formula	symmetry	functional	result
monoclinic intermetallic Cu8AgAu	P2/m	DFT-PBEsol	unit cell volume (10 atoms) 126.7 Å³
tetragonal yttrium tantalum nitride Y4TaN5	I4	DFT-PBEsol	unit cell volume (Z = 2) 266.7 Å³
monoclinic barium europium palladium oxide Ba4EuPd3O12	C2/m	DFT-r2SCAN	unit cell volume 596.0 Å³; number of formula units Z 2; volume per atom 14.90 Å³
monoclinic intermetallic Mg4Pt2AgPd5	C2/m	DFT-r2SCAN	conventional cell volume 375.9 Å³; number of atoms in the cell 24; volume per atom 15.66 Å³
cubic GeSb	Fm-3m	SCAN+rVV10	volume of the conventional unit cell 189.1 Å³; number of formula units Z 4; volume per atom 23.64 Å³
orthorhombic intermetallic MnPd5	Cmmm	DFT-r2SCAN	unit cell volume (Z = 2) 178.6 Å³
monoclinic Cd31CmPTe23S8	Cm	DFT-r2SCAN	volume of the unit cell 4146 Å³; number of atoms in the cell 128
tetragonal intermetallic ScZrRuCo	P4mm	DFT-r2SCAN	unit cell volume 64.78 Å³; number of atoms in the cell 4
HfTaTi2N4	I-4m2	DFT-PBE	unit cell volume 167.7 Å³; number of formula units Z 2
B8 AlP	-	PET-OMAD-S (machine-learned potential)	unit cell volume 63.56 Å³; number of formula units Z 2
half-Heusler TiPtSn	F-43m	DFT-r2SCAN	volume of the unit cell (Z = 4) 237.1 Å³
cubic strontium zirconium oxide Sr6ZrO8	Fm-3m	DFT-r2SCAN	cell volume V 1044 Å³; number of atoms in the cell 60; volume per atom 17.40 Å³